## MnInAlS4 in I-4
r2SCAN results
absolute value of the nuclear quadrupole coupling constant of indium: 38.3 MHz
highest In NQR frequency: 6.38 MHz
Vzz at the Al nucleus: -0.05 ×10²¹ V/m²
Al quadrupolar asymmetry parameter ηQ: 0.09
absolute value of the nuclear quadrupole coupling constant of aluminum: 0.179 MHz
highest Al NQR frequency: 0.053 MHz

## tetragonal Cu₂MoSe₄ in P4̄2m, tetragonal, Se monovacancy (VSe)
r2SCAN+rVV10 with HSE06 band edges results
(+/0) defect level above the top of the valence band: 0.22 eV
(+/0) defect level below the bottom of the conduction band: 1.13 eV

## rock-salt ThP
r2SCAN results
rms electron speed at EF: 0.68 ×10⁶ m/s
logarithmic average phonon frequency ω_log: 15 meV
α²F(ω)/ω-weighted RMS phonon energy: 20 meV
λ⟨(ħω)²⟩: 150 meV²
phonon energy at which the cumulative electron-phonon coupling λ(ω) reaches half its total: 12 meV
energy of the highest-frequency phonon mode: 37 meV

## nickelskutterudite (NiAs₃) in Im3̄, cubic
r2SCAN results
shear modulus G: 57 GPa
modulus of elasticity: 145 GPa

## scheelite-type CaSeO₄, O interstitial (Oᵢ)
r2SCAN with HSE06 band edges results
0–0 transition energy for hole capture starting from charge state -2: 3.59 eV
lattice reorganization energy λ (h⁺ capture, initial q = -2): 1.50 eV
avg. phonon energy (h⁺ capture at q = -2): 38 meV
lower bound on the electron–phonon coupling strength (Huang–Rhys S) for hole capture at defect charge -2: 39.8
classical barrier height Eb for nonradiative h⁺ capture at q = -2: 0.73 eV
PL band maximum ħω_max for radiative capture of a VBM hole in charge state -2: 2.09 eV

## orthorhombic SrPtBi in Pnma, orthorhombic
r2SCAN+rVV10 results
ΔHf: -0.87 eV atom⁻¹

## tetragonal ordered Rb₀.₅Na₀.₅AlSi in P4mm, tetragonal
r2SCAN results
ħω_p: 1.70 eV
RMS Fermi velocity: 3.99 ×10⁵ m/s
bulk resistivity × electron mean free path: 78.2 ×10⁻¹⁶ Ω m²
smallest intraband plasma frequency: 0.15 eV
Drude plasma energy (maximum over directions): 2.09 eV
ρ0λ along the best axis: 52.4 ×10⁻¹⁶ Ω m²

## tetragonal Sc₂Rh in I4/mcm, tetragonal
r2SCAN results
optical absorption per unit volume of a small spherical particle in water between 400 and 700 nm: 17 μm²/μm³
optical absorption per unit volume of a small spherical particle in water between 700 and 1350 nm: 6.7 μm²/μm³

## hexagonal PuO(CO₃) in P6₃/mmc, hexagonal
r2SCAN+U results
energy above the ground-state hull: 36 meV atom⁻¹
volumetric mass density: 5.93 g/cm³

## La2CrO6 in C2/c
r2SCAN results
O 2p orbital occupancy per atom: 4.7
VBM-referenced center of mass of the occupied O 2p partial DOS: -2.13 eV

## rhombohedral Ag₃Pd₃Te₈ in R3̄m, rhombohedral
r2SCAN+rVV10 results
unscreened Drude plasma energy: 3.07 eV
lowest plasmon frequency: 15.70 eV
plasmonic FOM (−Re ε/Im ε) at 633 nm: 0.21
opaque-surface solar absorptance α_sol: 42 %
visible transmittance T_vis at a film thickness of 10 nm: 34 %
width of the photon-energy range with hyperbolic dispersion: 0.00 eV

## orthorhombic Cu₂CdGeSe₄
r2SCAN results
average on-site force constant of Cu: 62 N/m
average on-site force constant of Cd: 81 N/m
average on-site force constant of Ge: 189 N/m
average on-site force constant of Se: 130 N/m

## orthorhombic ScSb₃S₆ in Cmc2₁, orthorhombic
r2SCAN results
ΔHf: -0.77 eV atom⁻¹

## orthorhombic ScZr₂Bi in Cmcm, orthorhombic
a learned potential, harmonic, on a structure that the potential relaxed and DFT didn't results
frequency of the softest zone-centre optic mode with a machine-learning interatomic potential (negative when imaginary): 50 cm^-1
ω_max(Γ) (MLIP, no LO-TO splitting): 221 cm^-1
lowest phonon frequency at cell-doubling wavevectors from a machine-learning potential (negative if imaginary): 25 cm^-1
imaginary soft-mode frequency from an ML potential (most negative value, 0 if none): 0 cm^-1
phonon ω_max (MLIP): 221 cm^-1
first moment of the normalised phonon DOS from a machine-learned potential: 137 cm^-1

## orthorhombic AuAg in Pmmn, orthorhombic
HSE06 results
ΔHf: -0.05 eV atom⁻¹
experimental value: Ag0.5Au0.5 (alloy, Fm-3m): formation enthalpy -0.95 kcal/mol, or -0.0412 eV/atom (solid solution)

## monoclinic TlHgIBr₂ in P2₁/m, monoclinic
HSE06 results
calculated band gap: 2.92 eV

## 87R-SiC
HSE06 results
calculated minimum direct band gap: 4.10 eV
calculated band gap in the presence of spin-orbit coupling: 2.87 eV
experimental value: SiC (cubic, F-43m): smallest direct gap 6.0 eV (300 K); SiC (hexagonal, P63mc): band gap 3.0 eV (293 K)

## TiZr2Pt in Ama2
PBEsol results
ΔHf: -0.59 eV atom⁻¹

## monoclinic Na₂Cu₂SnS₄ in C2/m, monoclinic
r2SCAN results
Cu–S nearest-neighbor distance: 2.30 Å
Sn–S nearest-neighbor distance: 2.58 Å
Na–S nearest-neighbor distance: 2.86 Å

## KInMo2O8 in P-3m1
r2SCAN results
CBM effective mass: 2.74 m₀

## tetragonal LaIr₄Si₂ in P4₂/mnm, tetragonal
r2SCAN results
ρλ figure of merit along the worst transport axis: 27.6 ×10⁻¹⁶ Ω m²

## triclinic C₁₈H₁₂F₄ in P1̄, triclinic, uniaxially strained by -1% along [010]
r2SCAN+D3(BJ) results
E(ε) − E(0): -0.054 meV atom⁻¹
uniaxial stress (tension positive): 0.045 GPa

## tetragonal ZrCu₂Ga₂ in I4/mmm, tetragonal
HSE06 results
softest optical mode frequency at q = 0 (negative if unstable): 90.56 cm^-1

## HfTiCo2B6 in Amm2, 1 + 1 superlattice
PBEsol+DMFT results
largest lasting magnetic moment of any d shell in the paramagnetic regime: 0.084 μ_B
maximum instantaneous local moment of a d shell: 1.549 μ_B
effective mass enhancement: 1.199